Calculated properties

Q: What does r²SCAN+rVV10 give for C18H28CuF2N4O6 in P-1?
A: The separation of the two highest valence bands in the VBM spin channel is 0.99 eV and the energy separation between the spin-up and spin-down valence-band maxima is 0.44 eV.

Q: What does r²SCAN+U give for BaCaNiF6 in P-31c, no. 163?
A: The separation of the two highest valence bands in the VBM spin channel is 0.00 eV and the energy separation between the spin-up and spin-down valence-band maxima is 0.12 eV.

Task: estimate the r²SCAN+rVV10 result for AgTcH2Cl8 in P-1, no. 2.
Answer: separation of the two highest valence bands in the VBM spin channel 0.02 eV

Task: estimate the DFT-r2SCAN result for AgZrF6 in P-1.
Answer: separation of the two highest valence bands in the VBM spin channel 0.32 eV

Task: estimate the r²SCAN+rVV10 result for Tl3PaBr7 in Cm.
Answer: separation of the two highest valence bands in the VBM spin channel 1.52 eV and energy separation between the spin-up and spin-down valence-band maxima 1.56 eV

Task: estimate the DFT-r2SCAN result for AgCrSnSe3 in Cmcm, no. 63.
Answer: separation of the two highest valence bands in the VBM spin channel 0.12 eV

Q: What does DFT-r2SCAN give for LiCuPdCl6 in P42nm, no. 102?
A: The separation of the two highest valence bands in the VBM spin channel is 0.00 eV.

Task: estimate the r²SCAN+U result for CaNiPdO4 in Imma.
Answer: separation of the two highest valence bands in the VBM spin channel 0.28 eV

Q: What does r²SCAN+U+rVV10 give for RbMnInCl4 in P21/m, no. 11?
A: The separation of the two highest valence bands in the VBM spin channel is 0.04 eV.

Task: estimate the r²SCAN+rVV10 result for NaAg2Cl5 in Cmcm.
Answer: separation of the two highest valence bands in the VBM spin channel 0.09 eV

Q: What does DFT-r2SCAN give for CaAgZn2F8 in I-4m2, no. 119?
A: The separation of the two highest valence bands in the VBM spin channel is 0.23 eV.

Task: estimate the r²SCAN+U result for RaCo(SO4)2 in P-1.
Answer: separation of the two highest valence bands in the VBM spin channel 0.14 eV

Task: estimate the DFT-r2SCAN result for Ba2BiPdO6 in C2/m.
Answer: separation of the two highest valence bands in the VBM spin channel 0.00 eV

Q: What does r²SCAN+U give for Li3TiV2O6 in P-1, no. 2?
A: The separation of the two highest valence bands in the VBM spin channel is 0.21 eV.

Q: What does r²SCAN+U give for CoSn3(PO4)4 in Pm?
A: The separation of the two highest valence bands in the VBM spin channel is 0.39 eV.

Q: What does r²SCAN+U give for Ca2WMoO6 in P21/c, no. 14?
A: The separation of the two highest valence bands in the VBM spin channel is 0.08 eV.

Task: estimate the DFT-r2SCAN result for GdCu3(OH)6Cl3 in P-3m1, no. 164.
Answer: separation of the two highest valence bands in the VBM spin channel 0.00 eV

Q: What does r²SCAN+U give for Ca3Mn2Si3O12 in I41/a?
A: The separation of the two highest valence bands in the VBM spin channel is 0.00 eV.

Task: estimate the DFT-r2SCAN result for ScPuO5 in C2/c.
Answer: separation of the two highest valence bands in the VBM spin channel 0.03 eV

Q: What does r²SCAN+U+rVV10 give for CsRbCo2Br8 in P-1, no. 2?
A: The separation of the two highest valence bands in the VBM spin channel is 0.00 eV.

Task: estimate the DFT-r2SCAN result for Na3Rh2PuS6 in C2/m.
Answer: separation of the two highest valence bands in the VBM spin channel 0.36 eV

Q: What does DFT-r2SCAN give for Sm3OsO7 in Cmcm, no. 63?
A: The separation of the two highest valence bands in the VBM spin channel is 0.00 eV.

Q: What does DFT-r2SCAN give for Cs2KFe(CN)6 in P21/c, no. 14?
A: The separation of the two highest valence bands in the VBM spin channel is 0.00 eV and the energy separation between the spin-up and spin-down valence-band maxima is 0.60 eV.

Task: estimate the r²SCAN+rVV10 result for RbCoZrSe3 in P21/m.
Answer: separation of the two highest valence bands in the VBM spin channel 0.23 eV